Calculated properties

formula  space group  functional  result
Mn2CoKS4  P2/c  DFT (r2SCAN)  density 2.73 g/cm^3; E_compound − E_competing phases 81 meV per atom; cohesive energy (E_coh) 3.93 eV/atom; density of states at the Fermi level 0.24 per eV per atom
Au2Sr5O8  I4/mmm  DFT (r2SCAN)  density 7.06 g/cm^3; E_compound − E_competing phases -32 meV per atom; cohesive energy (E_coh) 4.77 eV/atom
beta-UNiO4  -  r2SCAN+U  density 8.24 g/cm^3; E_compound − E_competing phases 10 meV per atom
ClO2F  P-1  r2SCAN+rVV10  density 2.41 g/cm^3; cohesive energy (E_coh) 2.29 eV/atom
Sr3WO6  P21/c  DFT (r2SCAN)  density 6.11 g/cm^3; E_compound − E_competing phases 6 meV per atom; cohesive energy (E_coh) 6.03 eV/atom
Co2MgO4  Fd-3m  r2SCAN+U  density 5.18 g/cm^3; E_compound − E_competing phases -21 meV per atom
YLaO2I2  P4mm  r2SCAN+rVV10  density 5.69 g/cm^3; E_compound − E_competing phases 21 meV per atom; cohesive energy (E_coh) 5.92 eV/atom
Ti2Hf  P6/mmm  DFT-PBEsol  density 8.31 g/cm^3; density of states at the Fermi level 0.91 per eV per atom